Calculated properties

Calculations on ZrCo4Cu (F-43m) with r2SCAN yield a log moment slope with log volume of 1.09.
Calculations on ScCo₆Si₄ (P6̄m2) with r2SCAN yield a log moment slope with log volume of 7.68 and a hydrostatic bulk modulus of 196 GPa.
Calculations on BaLaO (P4/nmm) with r2SCAN+rVV10 yield a log moment slope with log volume of -0.29 and a hydrostatic bulk modulus of 21.7 GPa.
With r2SCAN, we obtain for Y₂Co₃Ru (R3̄m) a log moment slope with log volume of 1.09 and a hydrostatic bulk modulus of 126 GPa.
Calculations on La₆IrSe₅ (C2/m) with r2SCAN+rVV10 yield a log moment slope with log volume of 9.31 and a hydrostatic bulk modulus of 65.2 GPa.
Calculations on Fe3Sb(PO4)6 (R3) with r2SCAN+U yield a log moment slope with log volume of 0.44 and a hydrostatic bulk modulus of 41.4 GPa.
With r2SCAN+U, we obtain for Ni₃Cr₂Ti(PO₄)₆ (R3) a log moment slope with log volume of 0.58 and a hydrostatic bulk modulus of 140 GPa.
With r2SCAN, we obtain for ordered Zr₁.₅Ti₀.₅Sb (Immm) a log moment slope with log volume of 2.43 and a hydrostatic bulk modulus of 115 GPa.
Calculations on CoNi₅ (P6̄m2) with r2SCAN yield a log moment slope with log volume of 0.58 and a hydrostatic bulk modulus of 218 GPa.
Calculations on CoNiPdPt (I-4m2) with r2SCAN yield a log moment slope with log volume of 0.24 and a hydrostatic bulk modulus of 205 GPa.
With r2SCAN, we obtain for YFe₂Ga (Pmma) a log moment slope with log volume of 0.75 and a hydrostatic bulk modulus of 89.1 GPa.
With r2SCAN, we obtain for DyCoGe (Pnma) (remark: 4f moments left out) a log moment slope with log volume of 2.38 and a hydrostatic bulk modulus of 93.6 GPa.
With r2SCAN, we obtain for TiMo₄Cr (C2/m) a log moment slope with log volume of 21.2 and a hydrostatic bulk modulus of 203 GPa.
With r2SCAN, we obtain for CuMgCr4Se8 (F-43m) a log moment slope with log volume of 0.54 and a hydrostatic bulk modulus of 74.4 GPa.
Calculations on Y₅Sc (Amm2) with r2SCAN yield a log moment slope with log volume of 0.36 and a hydrostatic bulk modulus of 42.4 GPa.
With r2SCAN, we obtain for Ca₃MoN₃ (P6₃/m) a log moment slope with log volume of 2.93 and a hydrostatic bulk modulus of 50.8 GPa.